Calculations on the (1 1 0) face of thallium cadmium chloride (TlCdCl$_3$) in Pnma, #62 with r2SCAN+rVV10 yield a surface energy of 0.37 J/m2.